Calculated properties

Compound, Symmetry, System, Method, Result
Os2Sb2Tc2Ti3, R-3m, -, r2SCAN, density 10.45 g/cm³; cohesive energy 5.71 eV/atom; states at Fermi level 0.529 per eV per atom
Hf2Ni9Sn, P4/mmm, "neutral missing Ni atom (site 3 of 4), 48-atom simulation cell", r2SCAN, density of states within about 0.4 eV of the Fermi level 0.357 states/eV per atom
Al3Pu, Pm-3m, -, rVV10, density of states within about 0.4 eV of the Fermi level 1.099 states/eV per atom; largest spin moment on one atom 4.861 μB
Hf2MgPd9, P4/mmm, -, r2SCAN, volume 16 Å³ per atom